{"formula": "tetragonal CuInSe2 (110)/tetragonal CuGaTe2 (110) heterostructure", "xc": "r2SCAN+rVV10 with HSE06 band edges", "remark": "this method missed its lab check", "CBO (CuInSe2 − CuGaTe2) [eV]": -0.88}
{"formula": "Fm-3m Na2Se(111) on Pm-3m KMgH3(100)", "xc": "r2SCAN+rVV10 with HSE06 band edges", "CBO (Na2Se − KMgH3) [eV]": -0.40}